| Crystal | Symmetry | System | Functional | Largest phase-matched effective d at 1550 nm [pm/V] | Phase-matched d²/n³ at 1550 nm [pm²/V²] | Powder's d at 1550 nm [pm/V] | D for like polarisations at 1550 nm in the best direction [pm/V] |
|---|---|---|---|---|---|---|---|
| SrGeCl4 | Pmn21 | wavelength: 1550 | at 1550 nm, r2SCAN carried to HSE06's gap by Miller's rule | 1.55 | 0.36 | 2.21 | 3.31 |